At the r2SCAN+rVV10 level, Li₂MgH₄ (I4/mmm, no. 139) shows an enthalpy of formation of -0.36 eV per atom.

At the r2SCAN+rVV10 level, TlCaBr3 (Cmcm) shows an enthalpy of formation of -1.78 eV per atom.